Calculated properties

Formula & Space group & Theory & Result \\
\hline
aluminum lead niobium oxide (AlPb$_2$NbO$_6$) & Amm2, No. 38 & r2SCAN & volume of the conventional unit cell (20 atoms) 246.1 Å³ \\
Mg$_2$Cd$_2$Hg$_2$TeS$_5$ & C2, No. 5 & MACE-MPA-0 (machine-learned potential) & volume of the unit cell (24 atoms) 654.7 Å³; volume per atom 27.28 Å³ \\
SnMoO$_4$F$_2$ & P$\bar{1}$, No. 2 & r²SCAN+rVV10 & volume of the conventional unit cell (Z = 2) 194.2 Å³ \\
Sr$_2$Au$_2$GeSi & P4mm, No. 99 & optB86b-vdW & volume of the unit cell 146.8 Å³; number of formula units Z 1 \\
NO3Cl & P212121 & r²SCAN+D4 & volume of the conventional unit cell 309.4 Å³; number of formula units Z 4 \\
ordered Ga$_{0.5}$Al$_{0.5}$N & R3m, No. 160 & SCAN & unit cell volume (hexagonal axes) 130.4 Å³; number of atoms in the cell 12 \\
lutetium copper silicide (LuCuSi) & P6$_3$mc, No. 186 & r²SCAN+SOC & unit cell volume 102.3 Å³; number of atoms in the cell 6 \\
TiCuAl2 & P4/mmm & r2SCAN & cell volume V 57.82 Å³; number of formula units Z 1 \\
Mg-Tl-Al compound Mg$_{10}$TlAl & C2, No. 5 & PBE & unit cell volume 539.4 Å³; number of formula units Z 2; volume per atom 22.47 Å³ \\
Zr2SnN & R3m & HSE12s & unit cell volume (hexagonal axes, 12 atoms) 204.7 Å³ \\
LiF & P63/mmc & r2SCAN & conventional cell volume 37.28 Å³; number of formula units Z 2 \\
platinum sulfide (PtS) & P4$_2$/mmc, No. 131 & PET-MAD-S 1.6 (machine-learned potential) & cell volume V 74.57 Å³; number of formula units Z 2; volume per atom 18.64 Å³ \\
Ga$_6$P$_2$AsSb$_3$ & P3m1, No. 156 & SevenNet-l3i5 (machine-learned potential) & unit cell volume (Z = 1) 305.7 Å³; volume per atom 25.47 Å³ \\
KSrGeNbO$_6$ & P4/nmm, No. 129 & r2SCAN & cell volume 235.8 Å³; number of atoms in the cell 20; volume per atom 11.79 Å³ \\
Al2PSb & R3m & r²SCAN+rVV10 & unit cell volume (hexagonal axes) 295.0 Å³; number of formula units Z 3 \\
hafnium zirconium niobium nitride (Hf$_2$Zr$_3$NbN$_6$) & P$\bar{6}$m2, No. 187 & r2SCAN & unit cell volume 139.9 Å³; number of atoms in the cell 12 \\